First-principles data

Crystal; Theory; Work of separation [J/m²]; Closest atomic contact across the interface [Å]; Interface dipole (ID) [eV]
VFeSb (110)/beryllium telluride (110) junction; r²SCAN+rVV10; 2.10; 2.46; 0.302